La2MnNi3P4 (space group P-4m2, No. 115); r²SCAN; centre of gravity of the occupied Ni 3d states with respect to the Fermi energy -2.40 eV; P 3p PDOS per atom integrated over occupied states 3.7; centre of gravity of the occupied P 3p states with respect to the Fermi energy -4.26 eV
chalcopyrite CdSnAs2; r2SCAN+rVV10; centre of gravity of the occupied As 4s states with respect to the Fermi energy -10.85 eV; As 4p PDOS per atom integrated over occupied states 4.0; centre of gravity of the occupied As 4p states with respect to the Fermi energy -2.65 eV
Chevrel-phase TlMo6Se8; r²SCAN; centre of gravity of the occupied Se 4p states with respect to the Fermi energy -3.19 eV
CuSn3As4 (space group Pmn2_1, No. 31); r2SCAN+rVV10; centre of gravity of the occupied As 4s states with respect to the Fermi energy -11.77 eV; As 4p PDOS per atom integrated over occupied states 3.7; centre of gravity of the occupied As 4p states with respect to the Fermi energy -3.98 eV
Y4Mo2Si3C3 (space group C2/c); r²SCAN; centre of gravity of the occupied C 2p states with respect to the Fermi energy -3.24 eV
Sn6AsTe3Se2 (space group C2/m); r2SCAN+rVV10; centre of gravity of the occupied Se 4p states with respect to the Fermi energy -3.30 eV
La2Ni3IrP4 (space group P-4m2, No. 115); r²SCAN; centre of gravity of the occupied Ir 5d states with respect to the Fermi energy -3.52 eV; P 3p PDOS per atom integrated over occupied states 3.6; centre of gravity of the occupied P 3p states with respect to the Fermi energy -4.61 eV
La4SnAsSe2 (space group P2/m, No. 10); r2SCAN+rVV10; centre of gravity of the occupied Sn 5p states with respect to the Fermi energy -1.26 eV; As 4s PDOS per atom integrated over occupied states 1.5; centre of gravity of the occupied As 4s states with respect to the Fermi energy -10.41 eV; As 4p PDOS per atom integrated over occupied states 3.8; centre of gravity of the occupied As 4p states with respect to the Fermi energy -2.43 eV; Se 4p PDOS per atom integrated over occupied states 4.5
Cu3AmS3 (space group P-31m, No. 162); r²SCAN; centre of gravity of the occupied S 3p states with respect to the Fermi energy -4.21 eV
La4Mn2As5 (space group P-3m1); r2SCAN+rVV10; centre of gravity of the occupied As 4s states with respect to the Fermi energy -10.67 eV; As 4p PDOS per atom integrated over occupied states 4.0; centre of gravity of the occupied As 4p states with respect to the Fermi energy -2.65 eV
LiNiUS3 (space group P2_1/m, No. 11); r²SCAN; centre of gravity of the occupied S 3p states with respect to the Fermi energy -3.56 eV
Na2CaUTe4 (space group P2/m, No. 10); r2SCAN+rVV10; centre of gravity of the occupied Te 5p states with respect to the Fermi energy -2.28 eV
LaCo6As4 (space group P-6m2, No. 187); r²SCAN; centre of gravity of the occupied As 4s states with respect to the Fermi energy -12.13 eV; As 4p PDOS per atom integrated over occupied states 3.7; centre of gravity of the occupied As 4p states with respect to the Fermi energy -4.67 eV
Bi2CuS4 (space group Pnma); r2SCAN+rVV10; centre of gravity of the occupied S 3p states with respect to the Fermi energy -2.63 eV
YSc2SiC (space group P4/mmm, No. 123); r²SCAN; centre of gravity of the occupied C 2p states with respect to the Fermi energy -2.90 eV
Pu2HBr3 (space group C2/m, No. 12); r2SCAN+U; centre of gravity of the occupied Br 4p states with respect to the Fermi energy -4.86 eV